First-principles data

Calculations on W2N3 (P-31m) with DFT (r2SCAN) yield a cell volume (Z = 4) of 226.8 Å³.